According to r²SCAN+rVV10, ordered MgTe0.75Se0.25 (No. 160) has a S_vib at 50 K of 12.8 J/(mol K), a S_vib at 100 K of 29.4 J/(mol K), a S_vib at 200 K of 55.6 J/(mol K), a S_vib at 298 K of 73.6 J/(mol K), a S_vib at 600 K of 107.2 J/(mol K) and a S_vib at 1000 K of 132.4 J/(mol K).

According to DFT (r2SCAN), Cu3FeS4 (No. 215) has a S_vib at 50 K of 25.6 J/(mol K), a S_vib at 100 K of 76.0 J/(mol K), a S_vib at 200 K of 169.6 J/(mol K), a S_vib at 298 K of 238.4 J/(mol K), a S_vib at 600 K of 371.2 J/(mol K) and a S_vib at 1000 K of 471.2 J/(mol K).